{"compound": "CuAlGeTe4", "space_group": "I-4", "method": "r2SCAN+rVV10", "C16 [GPa]": 0.0}
{"compound": "tetragonal Sc5Al2Bi", "space_group": "I4/mcm, tetragonal", "method": "DFT (r2SCAN)", "C11 [GPa]": 143, "C12 [GPa]": 18.4, "C13 [GPa]": 54.8, "C33 [GPa]": 85.5, "C44 [GPa]": 59.3, "C66 [GPa]": 44.1}
{"compound": "orthorhombic Y4Pt3Cu", "space_group": "Pmm2, orthorhombic", "method": "DFT (r2SCAN)", "C44 [GPa]": 43.3, "C55 [GPa]": 26.7, "C66 [GPa]": 38.1}
{"compound": "tetragonal V2Pd9Al", "space_group": "P4/mmm, tetragonal", "method": "DFT (r2SCAN)", "C11 [GPa]": 243, "C12 [GPa]": 155, "C13 [GPa]": 155, "C33 [GPa]": 240, "C44 [GPa]": 105, "C66 [GPa]": 108}